First-principles data

PBEsol, with HSE06's band energies gives CsPrS2 in R-3m a momentum relaxation time τm of electrons of 13 fs, a best-axis electron mobility from a full-matrix-element calculation of 50 cm²/Vs, an n-type Seebeck coefficient magnitude predicted by that model for 10¹⁸ carriers/cm³ of 480 μV/K, a m*_DOS (electrons, HSE06 bands) of 1.22 m_e, a momentum relaxation time τm for holes of 7 fs and a μh along c (tetragonal, trigonal or hexagonal) of 5 cm²/Vs.